Simulation summary

At the DFT-r2SCAN level, YEuSi2O7 (space group C2) shows a b-axis hole mass mh,b of 3.4 m_0, a hole effective mass along a direction 15° from [101] of 5.6 m_0 and a hole effective mass along a direction 7° from [10−1] of 27 m_0.
According to DFT-r2SCAN, HgTa8 (space group I4/mmm) (+0.8% uniaxial strain along [110]) has a unit-cell parameter a of 9.790 Å, a c-axis lattice parameter of 3.446 Å, a ρ of 16.57 g/cc, an average distance from each atom to its closest neighbor of 2.840 Å, a d_min(Hg–first shell) of 2.914 Å and a longest Hg bond length in the first coordination shell of 3.446 Å.
According to DFT-r2SCAN, TaInS2 (space group P-6m2) has a F_vib(50 K) of 37 meV/atom, a F_vib(100 K) of 33 meV/atom, a F_vib(200 K) of 13 meV/atom, a F_vib(298 K) of -16 meV/atom, a F_vib(600 K) of -147 meV/atom and a F_vib(1000 K) of -380 meV/atom.
According to DFT-r2SCAN, Pt9ZnSb2 (space group P4/mmm) has an E_form of -0.3 eV/atom.
According to r2SCAN with HSE06 band edges, tin on the indium site in InPS4 (space group I-4) (remark: further charges may be stable) has an emission bandwidth at 300 K for hole capture by a center of charge -1 of 0.48 eV.
At the PBEsol+DMFT at 600 K with a fixed double counting, paramagnetic level, CoMn3Si4 (space group R3) (double counting: fixed, bands: pbesol, kelvin: 600) shows a gap in the paramagnetic DMFT spectral function of 0.0 eV, a correlation-induced mass enhancement calculated with DMFT of 1.74, a γ per formula unit (DMFT) of 34.1 mJ/(mol K²), a DMFT local moment m_loc on long timescales of 0.66 μ_B and an equal-time local moment from DMFT of 1.97 μ_B.
According to DFT-r2SCAN, PdPt9Sb2 (space group P4/mmm) has a plasma energy of 3.20 eV, a square root of the mean-square Fermi velocity of 3.03 ×10⁵ m/s, an electrical resistivity times electron MFP of 16.6 ×10⁻¹⁶ Ω m², a minimum plasma frequency of 2.47 eV, a highest plasma frequency ωp in any direction of 3.50 eV and a best-axis ρλ of 14.5 ×10⁻¹⁶ Ω m².
At the PBEsol+DMFT level, Ca2Co2N3 (space group C2/m) shows a long-time d-shell moment in the paramagnet (maximum over sites) of 0.499 μ_B, a maximum short-time (τ = 0) d-shell moment of 1.674 μ_B and a QP mass enhancement of 1.589.
At the r2SCAN with HSE06's shift level, a-In0.93Sn0.07O1.53 (remark: a learned potential made the glass) shows a refractive index at 633 nm of 2.160.
According to DFT-HSE06, PtRuO4 (space group Cmmm) (at 4 GPa) (remark: without LO-TO splitting) has a highest optical phonon frequency at Γ of 796 cm⁻¹.
According to PBE0, Mg on In's site next to interstitial F in bixbyite In2O3 (space group Ia-3) (remark: Mg_In–F_i(0) can rearrange into a lower defect; Mg_In–F_i can rearrange into a lower defect; F_i can rearrange into a lower defect) has an association energy (Mg_In[0] + F_i[0] -> (Mg_In–F_i)[0], positive = bound) of 0.33 eV.
At the DFT-r2SCAN level, Mn4YLaSi4 (space group P4/mmm) shows a ρ of 5.26 g/cc, a formation energy with respect to competing phases of 4 meV/atom, a cohesive energy (E_coh) of 4.59 eV/atom and an electronic density of states at the Fermi level N(EF) of 0.53 per eV per atom.
According to MACE-MPA-0 (machine-learned potential), Sc2FeCo (space group P4/mmm) has an average volume per atom of 15 Å^3/atom.
According to DFT-r2SCAN, In2Pt2Ba (space group C2/c) has an average Bader charge of Ba of 1.33 e, an average Bader charge of Pt of -1.10 e and an average Bader charge of In of 0.43 e.
According to DFT-r2SCAN, Pt3IrV12 (space group Pmmm) has an average volume per atom of 14 Å^3/atom.
At the DFT-r2SCAN level, AuScOSe (space group P2221) shows an effective hole mass along the crystallographic c axis of 0.45 m_0, a mh* along a of 0.70 m_0 and a b-axis hole mass mh,b of 2.3 m_0.